First-principles data

When a (10-14)-oriented Mn3O7Zn surface [R-3, no. 148] (terminated by O over O and Mn) is calculated with r²SCAN+U, the surface formation energy is 1.05 J m-2. We ran DFT-r2SCAN on MoO7SeZn2 [P2_1, no. 4] and found that its largest linear electro-optic coefficient is 2.57 pm/V, its largest EO figure of merit n³r is 17.7 pm/V and its maximum electro-optic figure of merit n³r/ε (ε along the field) is 2.03 pm/V. When Au2InRhSr8 [P2/m, no. 10] is calculated with DFT-r2SCAN, the distance between the nearest strontium and rhodium atoms is 2.92 Å, the distance between the nearest strontium and gold atoms is 3.12 Å and the distance between the nearest strontium and indium atoms is 3.29 Å. When AtNaO3 [R3c, no. 161] is calculated with TASK, the m_h* (harmonic average over directions) is 0.305 m0. We ran DFT-r2SCAN on Al4ScTa [F-43m, no. 216] and found that its solar absorptivity of the opaque material is 42 %, its visible transmittance T_vis at a film thickness of 10 nm is 13 % and its mean interband ε″ (800–2500 nm) is 36. When a randomly substituted solid solution of Zn0.133Ge0.867Te [R3m, no. 160] is calculated with DFT-HSE06, the computed electronic band gap E_g with SOC included is 0.89 eV and the computed min. direct gap is 1.23 eV. When a (103)-oriented AgOSbTh surface [P4/nmm, no. 129] is calculated with DFT-r2SCAN, the WF is 3.48 eV. When fluorite-type Ga2Pt is calculated with DFT-r2SCAN, the Δ_SC is 0.35 meV, the relative spread of the superconducting gap is 20 %, the London length λ_L is 30 nm, the coherence length is 410 nm, the γ (with electron-phonon mass enhancement) is 4.2 mJ/(K² mol of formula units) and the sum of the spin-up and spin-down DOS at the Fermi energy is 0.36 per eV per atom. We ran HSE06+SOC on holes in SrZn2As2 [P-3m1] and found that its highest power factor normalised by the relaxation time at 300 K with a Seebeck coefficient of magnitude no less than 100 microvolts per K is 4.1 ×10¹⁰ W/(m K² s), its highest power factor normalised by the relaxation time at 600 K with a Seebeck coefficient of magnitude no less than 100 microvolts per K is 13 ×10¹⁰ W/(m K² s) and its highest power factor normalised by the relaxation time at 900 K with a Seebeck coefficient of magnitude no less than 100 microvolts per K is 29 ×10¹⁰ W/(m K² s). When a H interstitial in OsSbSe [P2_1/c, no. 14] is calculated with r²SCAN with HSE06 band edges, the zero-phonon line for hole capture in charge state 0 is 1.33 eV, the d_FC (hole capture, initial charge state 0) is 0.26 eV, the photoluminescence peak energy for radiative recombination of a valence-band hole with the defect in charge state 0 is 1.07 eV and the PL FWHM (300 K, hole capture, initial charge 0) is 0.32 eV. We ran BEEF-vdW on AuBa2IO2 [R-3m, no. 166] and found that its V/N is 30.1 Å³ per atom. We ran DFT-r2SCAN on BaIn2O10Si3 [P2_1/m, no. 11] and found that its principal EFG component V_zz at the Ba site is 11.4 ×10²¹ V/m², its asymmetry parameter η of the Ba EFG tensor is 0.31, its Ba quadrupolar coupling magnitude is 65.2 MHz, its highest NQR transition frequency for Ba is 33.1 MHz, its principal EFG component V_zz at the In site is 6.57 ×10²¹ V/m² and its asymmetry parameter η of the In EFG tensor is 0.71.